Simulation summary

NaLi2BO3 [P21/c, #14]; r2SCAN; ΔEf -2.34 eV per atom
CaV4O4(PO4)4 [P-1, #2]; r2SCAN+U; energy above the convex hull 115 meV per atom; crystallographic density Dx 3.37 g/cm3
Rb2VOF5 [I4mm, #107]; r2SCAN; energy above the convex hull 0.0 meV per atom; E_coh 4.55 eV per atom; crystallographic density Dx 3.56 g/cm3
ZrFeBC [P4/nmm, #129]; r2SCAN; B-site Vzz -1.31 ×10²¹ V/m²; EFG asymmetry (B) 0.00; modulus of the boron nuclear quadrupole coupling e²Qq/h 1.28 MHz; highest B NQR frequency 0.641 MHz; C-site Vzz -1.72 ×10²¹ V/m²; EFG asymmetry (C) 0.00
Ba2Zr7O16 [R-3], Ba vacancy; r2SCAN with HSE06 band edges; transition level ε(0/+1) measured from the VBM 1.38 eV; transition level ε(0/+1) measured down from the CBM 4.05 eV; transition level ε(−2/0) measured from the VBM 1.40 eV; transition level ε(−2/0) measured down from the CBM 4.03 eV
MnIr4 [I4/m, #87]; r2SCAN; magnetic moment 0.00 Bohr magnetons per atom
C [Fd-3m, #227], tin–beryllium complex (Sn_{C}–Be_{C}); HSE06; transition level ε(0/+1) measured from the VBM 0.45 eV; transition level ε(0/+1) measured down from the CBM 4.85 eV; transition level ε(−1/0) measured from the VBM 4.89 eV; transition level ε(−1/0) measured down from the CBM 0.42 eV; transition level ε(−2/−1) measured from the VBM 5.27 eV; transition level ε(−2/−1) measured down from the CBM 0.03 eV
Ti5Zn2Al [I4/mmm, #139]; r2SCAN; crystallographic density Dx 5.13 g/cm3; energy above the convex hull of competing phases 13 meV per atom; E_coh 4.01 eV per atom; density of states at the Fermi energy 0.63 per eV per atom